Calculated properties

La₂RuTiO₆ (P4/mmm) was studied in MACE-MPA-0 (machine-learned potential), where its volume of the conventional unit cell (10 atoms) equals 125.8 Å³.

Within r2SCAN, AgZnAl (P3̄m1) is found to have a conventional cell volume (6 atoms) of 94.68 Å³.

Within r2SCAN, TiAlSi (P6̄2m) is found to have a volume of the unit cell (Z = 3) of 134.5 Å³.

Within r2SCAN, MnFe₃ (P4/mmm) is found to have a unit cell volume (4 atoms) of 48.64 Å³.